CoTi$_2$ in Cmcm, orthorhombic | r2SCAN with spin–orbit coupling | μ$_{orb}$ of Co (spins ∥ a) 0.040 μB | Co orbital moment for magnetization along the c axis 0.040 μB
CuPd$_6$V$_2$ in Fmmm, orthorhombic | r2SCAN with spin–orbit coupling | orbital moment μ$_L$ of V for b-axis magnetisation 0.011 μB
FeSn$_3$Zr$_5$ in P6$_3$/mcm, hexagonal | r2SCAN with spin–orbit coupling | Fe orbital moment for magnetization along the c axis 0.043 μB | μ$_{orb}$ of Fe (spins ∥ a) 0.044 μB
Ga$_2$PdRh$_4$Sc in P4/mmm, tetragonal | r2SCAN with spin–orbit coupling | μ$_{orb}$ of Pd (spins ∥ a) 0.033 μB
WFe2Ir in P4/mmm | r2SCAN with spin–orbit coupling | Fe orbital moment for magnetization along the c axis 0.079 μB | μ$_{orb}$ of Fe (spins ∥ a) 0.107 μB
Co2NiPt3 in Cmmm | r2SCAN with spin–orbit coupling | Ni orbital moment for magnetization along the c axis 0.054 μB
AlEuH$_6$Na in F$\bar{4}$3m, cubic | r2SCAN with spin–orbit coupling | μ$_{orb}$ of Eu (spins ∥ a) -0.028 μB
Co$_2$Zn in I4/mmm, tetragonal | r2SCAN with spin–orbit coupling | μ$_{orb}$ of Co (spins ∥ a) 0.070 μB
K2NaCrCl6 in Fm-3m | r2SCAN with spin–orbit coupling | Cr orbital moment for magnetization along the c axis -0.018 μB | μ$_{orb}$ of Cr (spins ∥ a) -0.018 μB
BiMn$_3$O$_8$ in P4$_3$32, cubic | r2SCAN with spin–orbit coupling | μ$_{orb}$ of Bi (spins ∥ a) 0.008 μB | μ$_{orb}$ of Mn (spins ∥ a) -0.018 μB
Co$_2$SrZn$_9$ in I4$_1$/amd, tetragonal | r2SCAN with spin–orbit coupling | Co orbital moment for magnetization along the c axis 0.086 μB | μ$_{orb}$ of Co (spins ∥ a) 0.090 μB
Zr2TiAl in Fm-3m | r2SCAN with spin–orbit coupling | μ$_{orb}$ of Ti (spins ∥ a) -0.028 μB
WCr2B4 in Immm | r2SCAN with spin–orbit coupling | orbital moment μ$_L$ of W for b-axis magnetisation -0.007 μB | orbital moment μ$_L$ of Cr for b-axis magnetisation 0.021 μB
SnTi$_3$ in Pm$\bar{3}$m, cubic | r2SCAN with spin–orbit coupling | μ$_{orb}$ of Ti (spins ∥ a) -0.014 μB | μ$_{orb}$ of Sn (spins ∥ a) -0.002 μB
Cr$_2$CuSe$_4$ in Fd$\bar{3}$m, cubic | r2SCAN with spin–orbit coupling | μ$_{orb}$ of Cu (spins ∥ a) 0.014 μB | μ$_{orb}$ of Cr (spins ∥ a) -0.009 μB | μ$_{orb}$ of Se (spins ∥ a) 0.004 μB
CCrGaY$_2$ in P4/mmm, tetragonal | r2SCAN with spin–orbit coupling | μ$_{orb}$ of Cr (spins ∥ a) -0.020 μB
Cl$_6$CsTlV in C2, monoclinic | r2SCAN with spin–orbit coupling | orbital moment μ$_L$ of V for b-axis magnetisation -0.029 μB | V orbital moment for magnetization along [0.45 0 1] -0.036 μB
CrIrNi$_2$ in Pmm2, orthorhombic | r2SCAN with spin–orbit coupling | Cr orbital moment for magnetization along the c axis 0.057 μB
MnNb$_5$W$_4$ in P4/mmm, tetragonal | r2SCAN with spin–orbit coupling | Mn orbital moment for magnetization along the c axis 0.015 μB
CoInSc in Cmcm, orthorhombic | r2SCAN with spin–orbit coupling | Co orbital moment for magnetization along the c axis 0.065 μB | μ$_{orb}$ of Co (spins ∥ a) 0.058 μB
AlMgO$_4$V in Imma, orthorhombic | r2SCAN with spin–orbit coupling | V orbital moment for magnetization along [−0.02 0 1] -0.038 μB | orbital moment μ$_L$ of V for b-axis magnetisation -0.028 μB
CoGaMgNi in F$\bar{4}$3m, cubic | r2SCAN with spin–orbit coupling | Co orbital moment for magnetization along the c axis 0.047 μB | μ$_{orb}$ of Co (spins ∥ a) 0.051 μB
CaMnO$_6$SrW in F$\bar{4}$3m, cubic | r2SCAN with spin–orbit coupling | Mn orbital magnetic moment (spin quantization axis along [110]) 0.020 μB
FeIr$_5$Rh$_2$ in I4/mmm, tetragonal | r2SCAN with spin–orbit coupling | μ$_{orb}$ of Fe (spins ∥ a) 0.081 μB | μ$_{orb}$ of Rh (spins ∥ a) 0.009 μB